DFT results

Within r2SCAN+rVV10, TaV2Te6 (C2/m) is found to have a magnetic polarization J of 0.17 T and a spin polarisation at the Fermi level of 26 %.

Ru2B3 (P63/mmc) was studied in r2SCAN, where its per-axis rms displacement of Ru atoms from equilibrium at 298 K equals 0.044 Å and its per-axis rms displacement of B atoms from equilibrium at 298 K equals 0.062 Å.

Within r2SCAN+rVV10, Sn3SeS2 (C2/c) is found to have a CIE L* of 81, an a* (CIELAB colour) of 0.00, a b* of -4 and a C*ab of 4.

Within r2SCAN+rVV10, Rb2AuBi (Cmcm) is found to have a V/N of 38.2 Å3/atom.

Within DD-RSH-CAM with spin-orbit coupling, Mg3SeS2 (Cc) is found to have a computed DD-RSH-CAM Eg(min. direct) − Eg(fundamental) of 0.00 eV.

Within r2SCAN, ScHf2Zr3N6 (C2/m) is found to have a reflectance at 450 nm of 71 %, a reflectance at 550 nm of 89 %, a reflectance at 633 nm of 92 % and a reflectance at 650 nm of 92 %.

Within PBEsol, Na2S (P42/mnm) is found to have a lowest zone-center optical phonon frequency (negative if imaginary) of -45.40 1/cm.

ordered Sn0.75Ge0.25Te (P4/mmm) was studied in r2SCAN+rVV10, where its total DOS at the Fermi energy calculated with SOC equals 0.00 per eV per atom.

a (1 3 1)-oriented Hf3AlO surface (Cmcm) was studied in r2SCAN, where its surface energy per unit area equals 1.95 J/m².

Sc3HfAl8 (R3m) was studied in r2SCAN, where its shear elastic modulus equals 87.8 GPa, its elastic modulus equals 205 GPa, its transverse contraction ratio equals 0.17, its D_calc equals 4.13 g/cm³, its inverse volume compressibility equals 103 GPa and its universal anisotropy index A^U equals 0.02.

Within r2SCAN, double perovskite Ca2TiSiO6 is found to have a ⟨ε∞⟩ of 4.61.

Within HSE06 + SOC, Al0.875Ga0.125P0.75Sb0.25/Al0.9375Ga0.0625As on AlAs0.625P0.375(110) is found to have a ΔEc (second layer relative to the first layer) of 0.166 eV, a ΔEv (first layer relative to the second layer) of 0.208 eV, a computed Eg(first layer) of 1.45 eV and a computed Eg(second layer) of 1.83 eV.